First-principles data

| Crystal | Space group | experimental value | Method | ΔEf [eV atom⁻¹] |
|---|---|---|---|---|
| La4Bi2AsP | No. 10 | - | r2SCAN+rVV10 | -1.5 |
| Zr3GeO8 | No. 121 | - | r2SCAN | -3.3 |
| stibnite diantimony trisulfide | - | formation enthalpy -35.7 kcal/mol (291 K) | MS2 | -0.3 |
| ZnSnBi2 | No. 122 | - | r2SCAN+rVV10 | 0.1 |
| Y2ZrGeTe6 | No. 12 | - | r2SCAN+rVV10 | -1.1 |
| PdSn | No. 62 | - | r2SCAN | -0.5 |
| RbPaF6 | No. 67 | - | r2SCAN+rVV10 | -3.8 |
| Pb2Nb2O3(SeO3)4 | No. 15 | - | r2SCAN | -1.6 |
| gallium monotelluride | No. 166 | GaTe (C2/m): formation enthalpy -78 kJ/mol (298 K, calorimetry) | r2SCAN+D4 | -0.4 |
| TlCoNpS3 | No. 63 | - | r2SCAN | -1.2 |
| In4Al2PSb5 | No. 156 | - | PET-OMat-S (machine-learned potential) | -0.1 |
| K8HI4Br3 | No. 166 | - | r2SCAN+rVV10 | -1.6 |